DFT results

- K2AgGeCl5 (Cmc2_1): r²SCAN+rVV10 energy above hull 71 meV/atom, cohesive energy 3.19 eV/atom, density 3.00 g/cm³
- Ba4CaCu2V4F28 (C2): r²SCAN+U energy above hull 23 meV/atom, density 4.39 g/cm³
- Li3Y3PuSe8 (R-3m): r²SCAN+rVV10 energy above hull 40 meV/atom, cohesive energy 4.74 eV/atom, density 5.27 g/cm³, formation energy with spin-orbit coupling -1.857 eV/atom
- Ce2PH2Cl (P-3m1): r2SCAN meta-GGA energy above hull 16 meV/atom, cohesive energy 4.36 eV/atom, density 5.26 g/cm³
- CuNb2O6 (C2): r2SCAN meta-GGA energy above hull 32 meV/atom, cohesive energy 6.14 eV/atom, density 5.75 g/cm³; vs measured: CuNb2O6 (phase not stated): density 5.6 g/cm³
- RbAmO2(CO3) (P6_3/mmc): r2SCAN meta-GGA energy above hull 10 meV/atom, cohesive energy 5.28 eV/atom, density 5.80 g/cm³, formation energy with spin-orbit coupling -2.213 eV/atom
- Al4SiO8 (C2/m): r2SCAN meta-GGA energy above hull 61 meV/atom, cohesive energy 6.40 eV/atom, density 3.55 g/cm³; vs measured: Al4SiO8 (mullite): density 3.08 g/cm³ (white fused mullite, 77.7% Al2O3)
- C3H5F5N2Ti (P-1): r²SCAN+rVV10 energy above hull 114 meV/atom, cohesive energy 4.84 eV/atom, density 2.16 g/cm³
- BiCr3(BO3)4 (R32): r²SCAN+U energy above hull 7 meV/atom, density 5.05 g/cm³, formation energy with spin-orbit coupling -2.399 eV/atom
- ordered LiInTe0.5S1.5 (C2): r²SCAN+rVV10 energy above hull 20 meV/atom, cohesive energy 3.54 eV/atom, density 3.93 g/cm³, formation energy with spin-orbit coupling -1.008 eV/atom
- CoVO3 (P-1): r²SCAN+U energy above hull 15 meV/atom, density 5.21 g/cm³
- Tb3DyN4 (Pm-3m): r2SCAN meta-GGA (remark: 4f levels left out) energy above hull 1 meV/atom, density 9.72 g/cm³
- Cu4ZrTe4 (I-42m): r²SCAN+rVV10 energy above hull 58 meV/atom, cohesive energy 3.97 eV/atom, density 6.47 g/cm³, formation energy with spin-orbit coupling -0.353 eV/atom
- RbPrSeS (R3m): r²SCAN+rVV10 (remark: 4f levels left out) energy above hull 4 meV/atom, density 4.50 g/cm³
- Cs2BaThSe4 (P2/m): r²SCAN+rVV10 energy above hull 0.0 meV/atom, cohesive energy 4.58 eV/atom, density 5.28 g/cm³, formation energy with spin-orbit coupling -1.966 eV/atom
- Tl2HgPuS4 (P2/m): r²SCAN+rVV10 energy above hull 65 meV/atom, cohesive energy 3.55 eV/atom, density 8.09 g/cm³, formation energy with spin-orbit coupling -0.834 eV/atom
- AgRhF7 (Pnma): r2SCAN meta-GGA energy above hull 0.0 meV/atom, cohesive energy 3.10 eV/atom, density 4.15 g/cm³
- chondrodite (Mg5Si2O8F2): r2SCAN meta-GGA energy above hull 0.0 meV/atom, cohesive energy 5.72 eV/atom, density 3.21 g/cm³; vs measured: density 3.21 g/cm³ (chondrodite)
- TlCoHfS3 (P2_1/m): r2SCAN meta-GGA energy above hull 4 meV/atom, cohesive energy 4.79 eV/atom, density 6.68 g/cm³, formation energy with spin-orbit coupling -1.092 eV/atom
- RbCaGaF6 (Imma): r2SCAN meta-GGA energy above hull 28 meV/atom, cohesive energy 4.62 eV/atom, density 3.69 g/cm³
- Hg3PuS2Cl6 (C2/m): r²SCAN+rVV10 energy above hull 70 meV/atom, cohesive energy 2.83 eV/atom, density 5.74 g/cm³, formation energy with spin-orbit coupling -1.178 eV/atom
- CuCoF4 (I4/mcm): r²SCAN+U energy above hull 45 meV/atom, density 5.21 g/cm³
- C12H16FNO5 (P2_1): r²SCAN+rVV10 energy above hull 234 meV/atom, cohesive energy 4.69 eV/atom, density 1.55 g/cm³
- BaZrH2Cl8 (P-1): r²SCAN+rVV10 energy above hull 47 meV/atom, cohesive energy 3.78 eV/atom, density 2.72 g/cm³
- CsKZnCl4 (P2_1/m): r²SCAN+rVV10 energy above hull 0.0 meV/atom, cohesive energy 3.24 eV/atom, density 3.07 g/cm³
- K3CdH5 (I4/mcm): r2SCAN meta-GGA energy above hull 0.0 meV/atom, cohesive energy 1.95 eV/atom, density 2.32 g/cm³
- Cs2GeTe3O12 (R-3m): r2SCAN meta-GGA energy above hull 0.0 meV/atom, cohesive energy 3.99 eV/atom, density 5.95 g/cm³, formation energy with spin-orbit coupling -1.419 eV/atom
- Cs2Ca3(SO4)4 (P2_1/c): r2SCAN meta-GGA energy above hull 12 meV/atom, cohesive energy 4.88 eV/atom, density 3.17 g/cm³
- Rb4CePm3S8 (R-3m): r²SCAN+rVV10 energy above hull 0.0 meV/atom, density 4.22 g/cm³, net moment without the 4f moments of Pm 1 μB per formula unit
- Cs3CeEr2S6 (C2/m): r²SCAN+rVV10 (remark: 4f levels left out) energy above hull 9 meV/atom, density 5.07 g/cm³, net moment without the 4f moments of Er 0.00 μB per formula unit
- K3AgF6 (P21/c): r2SCAN meta-GGA energy above hull 0.0 meV/atom, cohesive energy 3.41 eV/atom, density 3.23 g/cm³
- CsCaScBr6 (P312): r²SCAN+rVV10 energy above hull 45 meV/atom, cohesive energy 3.88 eV/atom, density 3.29 g/cm³